Fe2AlO2(BO3) (Pbam) by r2SCAN+U => volume of the conventional unit cell 340.6 Å³, number of formula units Z 4
PtLiRbF₆ (No. 163) by PET-MAD-S 1.6 (machine-learned potential) => cell volume 295.9 Å³, number of atoms in the cell 18
bismuthinite (Bi2S3) (Pnma) by PBE => unit cell volume 533.8 Å³, number of formula units Z 4
BaPbTiSnO6 (Pmmm) by HSE06 => conventional cell volume 130.3 Å³, number of atoms in the cell 10
Ni₈Ti₃Sc (No. 160) by SevenNet-l3i5 (machine-learned potential) => unit cell volume (hexagonal axes, 36 atoms) 456.9 Å³, volume per atom 12.69 Å³
Mn₃VP₄ (No. 6) by r²SCAN => unit-cell volume (8 atoms) 106.6 Å³
Ga₂La₃Lu₃O₁₀ (No. 42) by MACE-MPA-0 (machine-learned potential) => unit-cell volume 1025 Å³, number of atoms in the cell 72
AuV (No. 123) by r²SCAN => cell volume V (2 atoms) 30.42 Å³
V₂CdSe₄ (No. 12) by PET-OMat-S (machine-learned potential) => unit-cell volume (Z = 2) 288.8 Å³, volume per atom 20.62 Å³
AuIn4 (I41/a) by PBEsol => conventional cell volume (Z = 4) 480.6 Å³
Hf₂CN (No. 164) by SevenNet-0 (machine-learned potential) => unit-cell volume (4 atoms) 48.53 Å³
Pd₂NiO₅ (No. 2) by r2SCAN+U => volume of the unit cell 663.7 Å³, number of atoms in the cell 64
MnCN₂ (No. 194) by r²SCAN (remark: not the ground state) => unit cell volume 92.48 Å³, number of atoms in the cell 8
Li₈SiO₆ (No. 185) by HSE06 => cell volume (Z = 2) 265.8 Å³, volume per atom 8.860 Å³
ZnAgCuSiSe₄ (No. 82) by HSE06 => unit cell volume (Z = 2) 367.0 Å³
CAsF₅N₂OTe₂ (No. 14) by r2SCAN+D3(BJ) => cell volume V 771.1 Å³, number of formula units Z 4
AlFe₂Mo (No. 225) by PBEsol => volume of the conventional unit cell 193.2 Å³, number of formula units Z 4
Ti4Cr3N7 (C2/m) by SevenNet-l3i5 (machine-learned potential) => unit cell volume (28 atoms) 262.1 Å³
BaSn5 (P6/mmm) by LDA => unit-cell volume (6 atoms) 181.1 Å³, volume per atom 30.18 Å³
Zr₂ON₂ (No. 12) by r²SCAN => unit cell volume (Z = 6) 365.4 Å³, volume per atom 12.18 Å³
Sc₄GeBiTe₂ (No. 10) by PET-MAD-S 1.6 (machine-learned potential) => conventional cell volume 200.3 Å³, number of formula units Z 1
Cr₂SrAs₂ (No. 139) by PET-OMat-S (machine-learned potential) (remark: doubtful: it relaxed to a cell whose proportions differ from the given one's by over 8%) => unit cell volume 204.2 Å³, number of atoms in the cell 10
NiIrCaSi₂ (No. 119) by r²SCAN => unit cell volume 159.2 Å³, number of atoms in the cell 10
TiV2WSb4O20 (P2) by r2SCAN+rVV10 => volume of the conventional unit cell (28 atoms) 340.8 Å³
InRb₃Sb₂ (No. 72) by r2SCAN+rVV10 => cell volume V 1019 Å³, number of formula units Z 4, volume per atom 42.47 Å³
BaMn2P2O8 (P-3) by PBE+U => cell volume 214.6 Å³, number of formula units Z 1
CdMg₂Cu₃P₄ (No. 111) by PBEsol => conventional cell volume (10 atoms) 177.6 Å³
VLi₃S₄ (No. 215) by r2SCAN+rVV10 => volume of the conventional unit cell 202.3 Å³, number of formula units Z 1
OsO₃ (No. 221) by PET-MAD-S 1.6 (machine-learned potential) => conventional cell volume 51.96 Å³, number of formula units Z 1, volume per atom 12.99 Å³
SnPbCs₂I₆ (No. 123) by PBEsol => cell volume 495.6 Å³, number of formula units Z 1
KAgMnCl6 (P312) by PBEsol => unit-cell volume 244.8 Å³, number of formula units Z 1
InSn₃O (No. 221) by PBEsol => unit cell volume 112.8 Å³, number of atoms in the cell 5